First-principles data

At the r2SCAN level, LaSb<sub>3</sub>O<sub>9</sub> (Cmcm) shows a m<sub>e</sub>* along a of 0.35 m_e, an electron effective mass m<sub>e</sub>* along the b direction of 0.38 m_e and an electron mass parallel to the c-axis of 0.40 m_e.

At the PBEsol level, Ca<sub>3</sub>Ag<sub>2</sub>Al (Cmmm) shows a lowest ω<sub>opt</sub>(Γ) (< 0 if imaginary) of 30.88 cm-1.

At the r²SCAN+rVV10 level, Y<sub>3</sub>In<sub>3</sub>HfSe<sub>8</sub> (R-3m) shows an energy above the hull (EAH) of 38 meV/atom, a cohesion energy of 4.78 eV/atom, a theoretical density of 5.47 g/cm^3 and a formation enthalpy with spin-orbit coupling of -1.494 eV/atom.

At the TASK level, AgThNTe (P4/nmm) shows a calculated energy difference ΔE<sub>g</sub> between the smallest direct and fundamental band gaps in TASK of 0.05 eV.

At the HSE06 level, a (11-23)-oriented SrCa<sub>8</sub>Sb<sub>6</sub> surface (R-3) (outermost layer 3 Ca, subsurface 3 Sb, from the bulk band edges) shows a surface ionisation energy of 3.28 eV.

At the r2SCAN level, Ba<sub>2</sub>CoH<sub>6</sub> (Fm-3m) shows a shear modulus of 22 GPa and a modulus of elasticity in tension of 57 GPa.

At the r2SCAN level, Bi<sub>2</sub>SbTe<sub>4</sub> (Imma) shows a density of electronic states g(E) within roughly 0.4 eV on either side of the Fermi level of 0.363 states/eV per atom.

According to r2SCAN, TaCo<sub>2</sub>Zn (Fm-3m) has a DOS at E<sub>F</sub> of 0.27 per eV per atom.

According to r²SCAN+rVV10, (NH4)2PO3F (Pna21) has an E(VB) − E(VB−1) of 0.00 eV.

According to r2SCAN, Ca<sub>2</sub>Pd<sub>3</sub>Ga<sub>9</sub> (C2/c) has a ⟨q<sub>Bader</sub>⟩(Ca) of 1.32 e, a ⟨q<sub>Bader</sub>⟩(Pd) of -0.95 e and a ⟨q<sub>Bader</sub>⟩(Ga) of 0.02 e.

According to PBEsol, SrTiF<sub>6</sub> (strontium hexafluorotitanate) (R-3m) has a lowest ω<sub>opt</sub>(Γ) (< 0 if imaginary) of -30.23 cm-1, a direction-averaged optical dielectric constant of 2.675, a n<sub>avg</sub> (long-wavelength limit, mean over directions) of 1.635 and a refractive index difference n<sub>e</sub> − n<sub>o</sub> of 0.044.

At the PBEsol level, NbRuSi (P-6m2) (+1% (10-10) biaxial strain) shows a density of electronic states g(E) within roughly 0.2 eV on either side of the Fermi level of 0.529 states/eV per atom, an average Fermi velocity of 5.305 10⁵ m/s, an elastic strain energy of 3.464 meV/atom and a direction-averaged in-plane stress σ<sub>ip</sub> (positive for tension) of 3.737 GPa.

According to r2SCAN, Cu<sub>3</sub>AsSeS<sub>3</sub> (Cm) has a stiffness matrix element C<sub>44</sub> of 45.2 GPa, a stiffness matrix element C<sub>55</sub> of 45.6 GPa, a stiffness matrix element C<sub>66</sub> of 21.2 GPa, a stiffness matrix element C<sub>15</sub> of -0.6 GPa, a stiffness matrix element C<sub>25</sub> of 1.2 GPa and a stiffness matrix element C<sub>35</sub> of 0.8 GPa.

According to HSE06+D3, Ba<sub>2</sub>EuSbO<sub>6</sub> (Fm-3m) has a magnetic moment per atom of 0.60 μ_B/atom.

According to r2SCAN, Mg2NbO2F3 (P2/m) has a volume per atom of 11.0 Å³ per atom.

At the PBEsol level, AgGaSe<sub>2</sub> (AGSe) (P-4m2) shows a lowest ω<sub>opt</sub>(Γ) (< 0 if imaginary) of 37.84 cm-1.